First-principles data

ScNiP [Pnma, no. 62], partner: Mg(0001), face: (0 0 1) | r2SCAN+rVV10 | work of adhesion to Mg(0001) (r2SCAN+rVV10): 2.23 J m-2 | adhesion-to-cohesion ratio for contact with magnesium (0001) at the r²SCAN-rVV10 level: 1.573